* CoPdNi (space group P3m1, No. 156): EAM (force field) volume of the conventional unit cell 37.65 Å³, number of formula units Z 1, volume per atom 12.55 Å³
* Na₂TlPSe₄ (space group I-42m, No. 121): LDA volume of the conventional unit cell (Z = 2) 413.5 Å³
* Zn₂PtO₄ (space group Imma, No. 74): r2SCAN volume of the conventional unit cell 312.8 Å³, number of atoms in the cell 28
* Ge₃Si₂C (space group Imm2, No. 44): PBEsol volume of the conventional unit cell 210.3 Å³, number of atoms in the cell 12
* Cu4ZnAl (space group P3m1): r2SCAN volume of the conventional unit cell 73.38 Å³, number of formula units Z 1
* ordered Pd₂Ge₀.₅Si₀.₅ (space group C2/m, No. 12): PET-OMat-S (machine-learned potential) (remark: doubtful) volume of the conventional unit cell 195.3 Å³, number of atoms in the cell 12
* Lu₃GaO₆ (space group R-3, No. 148): r2SCAN volume of the conventional unit cell (hexagonal axes, Z = 6) 765.6 Å³, volume per atom 12.76 Å³
* CsPbBr3 (space group Cmcm): LDA (remark: doubtful: it relaxed to a cell whose proportions differ from the given one's by over 8%) volume of the conventional unit cell (20 atoms) 692.7 Å³
* KTlCr₂F₆ (space group Fm-3m, No. 225): AM05 volume of the conventional unit cell 577.5 Å³, number of formula units Z 4
* NiPt₄Ag₃ (space group P3m1, No. 156): MACE-MPA-0 (machine-learned potential) volume of the conventional unit cell 127.5 Å³, number of atoms in the cell 8
* HfNbS₃Te (space group P3m1, No. 156): rev-vdW-DF2 volume of the conventional unit cell 132.4 Å³, number of atoms in the cell 6
* Co₇Ni₅ (space group Pmm2, No. 25): MACE-MPA-0 (machine-learned potential) volume of the conventional unit cell 131.3 Å³, number of formula units Z 1